Within r²SCAN, ordered ZrSi0.75Ge0.25 (Pm, No. 6) is found to have a unit cell volume of 143.5 Å³ and a number of atoms in the cell of 8.